| crystal | symmetry | functional | result |
|---|---|---|---|
| In1 Te1 | P63/mmc, no. 194 | r2SCAN+rVV10 | unit cell volume 288.7 Å³; number of atoms in the cell 8; volume per atom 36.09 Å³ |
| Al2 Ge2 Mg1 Sr1 | P-3m1, no. 164 | DFT-PBEsol | volume of the unit cell (6 atoms) 126.3 Å³ |